AgZn$_2$InSe$_4$ (I$\bar{4}$2m, #121), -4.5% (001) biaxial strain, out-of-plane dimension fixed by PET-OMat-S+D3(BJ) (machine-learned potential) → ΔE vs. the undeformed cell 42.32 meV per atom, avg. in-plane stress (+ = tension) -6.660 GPa
β-As2Te3 (R-3m), +1.6% biaxial strain in the (0001) plane by LDA → ΔE vs. the undeformed cell 3.601 meV per atom, avg. in-plane stress (+ = tension) 1.357 GPa
TeS (P1, #1), -3% (001) biaxial strain, out-of-plane dimension fixed by PET-OMat-S+D3(BJ) (machine-learned potential) → ΔE vs. the undeformed cell 8.268 meV per atom, avg. in-plane stress (+ = tension) -1.934 GPa
magnesium germanium nitride (R$\bar{3}$m, #166), (10$\bar{1}$0) in-plane biaxial strain of -1% by PBEsol → ΔE vs. the undeformed cell 2.812 meV per atom, avg. in-plane stress (+ = tension) -4.744 GPa
In$_2$GaP$_3$ (I$\bar{4}$m2, #119), -2.25% (001) biaxial strain, out-of-plane dimension fixed by r²SCAN → ΔE vs. the undeformed cell 13.16 meV per atom, avg. in-plane stress (+ = tension) -4.078 GPa
ZnS (P3m1), +1.8% shear strain between [0001] and [1-100] by PBEsol → ΔE vs. the undeformed cell 0.570 meV per atom, τ 0.528 GPa
Sc2TiO5 (Cmcm), +1.6% biaxial strain in the (001) plane by PBEsol → ΔE vs. the undeformed cell 6.399 meV per atom, avg. in-plane stress (+ = tension) 5.336 GPa
scheelite-type barium tungstate, (001) in-plane biaxial strain of -2% by r²SCAN → ΔE vs. the undeformed cell 4.929 meV per atom, avg. in-plane stress (+ = tension) -2.405 GPa
Nb$_2$MoTe$_6$ (C2/m, #12), (100) in-plane biaxial strain of +1% by rev-vdW-DF2 → ΔE vs. the undeformed cell 1.100 meV per atom, avg. in-plane stress (+ = tension) 0.768 GPa
C$_4$Br$_4$S$_3$ (P$\bar{1}$, #2), (010) in-plane biaxial strain of -0.75% by rVV10 → ΔE vs. the undeformed cell 0.182 meV per atom, avg. in-plane stress (+ = tension) -0.177 GPa
NbWFe$_2$Co$_8$ (P$\bar{4}$m2, #115), +2.25% (100) biaxial strain, out-of-plane dimension fixed by CHGNet 0.3.0 (machine-learned potential) → ΔE vs. the undeformed cell 18.00 meV per atom, avg. in-plane stress (+ = tension) 9.892 GPa
In$_3$Al$_3$Se$_2$Te$_4$ (Cm, #8), (001) in-plane biaxial strain of -1% by r2SCAN+D3(BJ) → ΔE vs. the undeformed cell 1.181 meV per atom, avg. in-plane stress (+ = tension) -0.583 GPa
rock-salt NbC (Fm-3m), +2.25% shear strain between [110] and [001] by MACE-MPA-0 (machine-learned potential) → ΔE vs. the undeformed cell 2.534 meV per atom, τ 3.158 GPa
Mo$_2$Ru$_3$Ni (P$\bar{6}$m2, #187), under +6.75% shear between [11$\bar{2}$0] and [1$\bar{1}$00] by SevenNet-l3i5 (machine-learned potential) → ΔE vs. the undeformed cell 7.297 meV per atom, τ 2.448 GPa
Hg$_6$ZnCd$_5$Se$_4$Te$_8$ (Fmm2, #42), under +3.6% shear between [100] and [010] by PET-OMAD-S+D3(BJ) (machine-learned potential) → ΔE vs. the undeformed cell 0.856 meV per atom, τ 0.251 GPa
Ba$_3$NiO$_4$ (R$\bar{3}$c, #167), -2.4% uniaxial deformation along [11$\bar{2}$0] by rigid-ion Morse (force field) → ΔE vs. the undeformed cell 3.243 meV per atom, axial stress under uniaxial loading (tensile positive) -2.356 GPa